{"compound": "Li₃CmAs₂", "space_group": "P3̄m1", "method": "r²SCAN", "unit cell volume (6 atoms) [Å³]": 108.2}
{"compound": "copper gallium aluminum sulfide Cu₂GaAlS₄", "space_group": "I4̄", "method": "GGA-PBEsol", "unit cell volume (16 atoms) [Å³]": 290.5}
{"compound": "silver indium telluride AgIn₅Te₈", "space_group": "P4̄2m", "method": "r²SCAN+rVV10", "unit cell volume [Å³]": 488.9, "number of formula units Z": 1}
{"compound": "titanium tantalum nitride TiTaN₂", "space_group": "P6̄m2", "method": "GGA-PBE", "unit cell volume (Z = 1) [Å³]": 40.86}
{"compound": "lead tin sulfide Pb₄Sn₃S₇", "space_group": "Imm2", "method": "DFT-LDA", "unit cell volume (28 atoms) [Å³]": 669.6}
{"compound": "Ga4AsSb3", "space_group": "Pmm2", "method": "HSE", "unit cell volume [Å³]": 218.8, "number of formula units Z": 1, "volume per atom [Å³]": 27.35}
{"compound": "strontium palladium arsenide SrPd₄As₂", "space_group": "P4₂/mnm", "method": "r²SCAN", "unit cell volume (Z = 2) [Å³]": 251.0, "volume per atom [Å³]": 17.93}
{"compound": "Ti₂NbWCu₂ intermetallic", "space_group": "P4mm", "method": "BEEF-vdW", "unit cell volume (Z = 1) [Å³]": 92.44, "volume per atom [Å³]": 15.41}
{"compound": "indium vanadium nickel selenide In₃V₂NiSe₆", "space_group": "P6̄2m", "method": "SOGGA", "unit cell volume [Å³]": 250.3, "number of atoms in the cell": 12}
{"compound": "KMnF5", "space_group": "P4/mmm", "method": "r²SCAN", "unit cell volume (Z = 1) [Å³]": 108.5}
{"compound": "In5NAs4", "space_group": "Cm", "method": "SevenNet-l3i5 (machine-learned potential)", "unit cell volume (Z = 2) [Å³]": 522.0, "volume per atom [Å³]": 26.10}
{"compound": "La₂Pd₆Al intermetallic", "space_group": "R3̄m", "method": "r²SCAN", "unit cell volume (hexagonal axes, 27 atoms) [Å³]": 515.9}
{"compound": "indium aluminum antimonide In₄AlSb₅", "space_group": "Imm2", "method": "BEEF-vdW", "unit cell volume [Å³]": 718.0, "number of formula units Z": 2}
{"compound": "BaSrPdAg₃Ga₄", "space_group": "I2₁2₁2₁", "method": "HSE", "unit cell volume [Å³]": 908.1, "number of formula units Z": 4, "volume per atom [Å³]": 22.70}
{"compound": "TaNiPtZn intermetallic", "space_group": "F222", "method": "HSE", "unit cell volume [Å³]": 229.2, "number of formula units Z": 4}
{"compound": "CsCl-type InSb", "space_group": "Pm-3m", "method": "r²SCAN", "unit cell volume (2 atoms) [Å³]": 53.69, "volume per atom [Å³]": 26.85}
{"compound": "AsSeCl", "space_group": "P2₁/m", "method": "rVV10", "unit cell volume [Å³]": 151.1, "number of formula units Z": 2, "volume per atom [Å³]": 25.19}
{"compound": "LiLa4MnO8", "space_group": "Cmmm", "method": "PBE+U", "unit cell volume (Z = 2) [Å³]": 377.7}
{"compound": "Mg₂OS", "space_group": "Pmmn", "method": "GGA-PBEsol", "unit cell volume (Z = 2) [Å³]": 110.3, "volume per atom [Å³]": 13.79}
{"compound": "iridium bismuth telluride IrBiTe", "space_group": "Pca2₁", "method": "BEEF-vdW", "unit cell volume (12 atoms) [Å³]": 295.0}
{"compound": "LiGeTaO5", "space_group": "C2/c", "method": "GGA-PBEsol", "unit cell volume (32 atoms) [Å³]": 403.3}
{"compound": "VIr₈Ni₂ intermetallic", "space_group": "C2/m", "method": "PET-OMat-S (machine-learned potential)", "unit cell volume [Å³]": 303.2, "number of atoms in the cell": 22}
{"compound": "magnesium cadmium tin fluoride MgCdSn₂F₁₂", "space_group": "I4/mmm", "method": "GGA-PBEsol", "unit cell volume (32 atoms) [Å³]": 570.2, "volume per atom [Å³]": 17.82}
{"compound": "Zr₃SSe₅", "space_group": "P3m1", "method": "HSE06+D3(BJ)", "unit cell volume (Z = 1) [Å³]": 209.9}